DFT results

* InAlP2 (#156): MACE-MPA-0 (machine-learned potential) conventional cell volume 282.4 Å³, number of atoms in the cell 12
* Y2Ru3Pt (#166): r2SCAN conventional cell volume (hexagonal axes, Z = 3) 321.5 Å³, volume per atom 17.86 Å³
* Sr6SeTeS4 (#5): r2SCAN conventional cell volume (Z = 2) 715.9 Å³
* NiAl5 (#164): EAM (force field) conventional cell volume (Z = 1) 94.72 Å³
* Li2ZnSi (#216): r2SCAN conventional cell volume 216.6 Å³, number of atoms in the cell 16
* Hf2VRu5B2 (#127): r2SCAN conventional cell volume 262.6 Å³, number of formula units Z 2
* MnRu2Se5 (#31): r2SCAN+rVV10 conventional cell volume (80 atoms) 1481 Å³
* Bi2Sb2S3 (R-3m): LDA conventional cell volume (hexagonal axes) 541.0 Å³, number of formula units Z 3